DFT results

DD-RSH-CAM predicts that Fe in an interstitial position in cubic Dy2O3 has a photoluminescence linewidth at 300 K for recombination of a conduction-band electron with the defect in charge state +3 of 0.76 eV.
r²SCAN gives intermetallic Rb5Tl9 [P-62m] a density of states at the Fermi level with spin-orbit coupling of 0.43 per eV per atom.
r2SCAN+rVV10 predicts that Ca2PaPuAs4 (calcium protactinium plutonium arsenide) [P2/m] has a minimum Pa–As interatomic distance of 2.83 angstrom, a minimum Pu–As interatomic distance of 2.94 angstrom and a minimum Ca–As interatomic distance of 2.97 angstrom.
r2SCAN+rVV10 gives AsGaSeSi [P3m1] an averaged Ga self-IFC of 163 N/m, an averaged Si self-IFC of 206 N/m, an averaged As self-IFC of 162 N/m and an averaged Se self-IFC of 140 N/m.
r2SCAN+DMFT at 600 K with a fixed double counting gives Sc2Mo3Mn4Al3C6 [P-62m] (double counting: fixed, bands: r2scan, kelvin: 600) a DMFT magnetic-ion character of the band-edge states (lesser of the two edge values, 0 if there is no gap or a broad band defines it) of 0.00 %.
r²SCAN gives Eu3AuO6 (europium gold oxide) [P-1] a calculated bandgap of 0.12 eV.
r2SCAN+U predicts that NaPuCl5 (sodium plutonium chloride) [C2/c] has a principal component of the electric field gradient at the sodium site of -0.43 ×10²¹ V/m², a ηQ(Na) of 0.35, a modulus of the sodium nuclear quadrupole coupling e²Qq/h of 1.07 MHz and a maximum sodium nuclear quadrupole resonance (NQR) frequency of 0.545 MHz.
r²SCAN predicts that SrLaN4 (strontium lanthanum nitride) [C2] (remark: metallic, and in good metals electrons carry most of the heat) has a κe (Wiedemann–Franz, 300 K) of 33 W/m·K, a bulk/shear modulus ratio of 2.16, a longitudinal wave velocity of 5.16 km/s, a shear wave velocity of 2.76 km/s, a Debye sound velocity vD of 3.09 km/s, a Debye characteristic temperature of 373 K and a minimal lattice thermal conductivity (k_min) of 0.98 W/m·K.
r2SCAN+rVV10 gives Ba7OSb4 [C2/m] a second-order elastic constant C44 of 19.9 GPa, a second-order elastic constant C55 of 11.0 GPa, a second-order elastic constant C66 of 10.3 GPa, a second-order elastic constant C15 of 6.3 GPa, a second-order elastic constant C25 of 0.1 GPa and a second-order elastic constant C35 of 1.8 GPa.
r²SCAN predicts that K3LiIrO4 (potassium lithium iridium oxide) [C2/c] has a largest sphere-integrated spin magnetic moment of 1.18 Bohr magnetons and an E(best non-AM order) − E(best AM order) of -0.8 meV per magnetic atom.
r2SCAN+U+rVV10 predicts that Br4F2Rb2W [C2/m] has a TN of 3.0 K, a magnetic ordering temperature in the mean-field approximation of 11 K, a paramagnetic Curie–Weiss temperature of -10 K, a spin-wave bandwidth of 2.8 meV and a maximum magnon propagation speed of 2.9 km/s.
r2SCAN+rVV10 with HSE06 band edges predicts that MoSeTe/ZrSSe bilayer (remark: unreliable, as it has next to no gap; this method failed a lab check: barrier for holes) has a valence band discontinuity ΔEv (positive if higher in the bottom layer) of -1.08 eV.
r2SCAN+U+rVV10 predicts that La2Cu3O6 (lanthanum copper oxide) [Cmm2] has a calculated smallest direct band-gap energy Eg,dir of 0.68 eV.
r2SCAN+rVV10 predicts that Rb2TmYS4 [P2/m] has an electron effective mass me* along the b direction of 0.50 m0, an effective electron mass at 4° to the a direction of 0.52 m0 and an electron mass 4° off the ab-plane normal of 0.69 m0.
r²SCAN gives Hf2ZrB6 (hafnium zirconium boride) [P6/mmm] a principal component of the electric field gradient at the hafnium site of 10.5 ×10²¹ V/m², a ηQ(Hf) of 0.00, a modulus of the hafnium nuclear quadrupole coupling e²Qq/h of 852 MHz, a maximum hafnium nuclear quadrupole resonance (NQR) frequency of 183 MHz, a principal component of the electric field gradient at the zirconium site of 4.17 ×10²¹ V/m² and a ηQ(Zr) of 0.00.
r²SCAN gives Sr2MgAu3As4 [P-4m2] an ε″ (interband, 0.5 eV) of 18, an ε″ (interband, 0.75 eV) of 13, an ε″ (interband, 1 eV) of 5.9, an ε″ (interband, 1.25 eV) of 7.1, an ε″ (interband, 1.5 eV) of 9.2 and an ε″ (interband, 2 eV) of 12.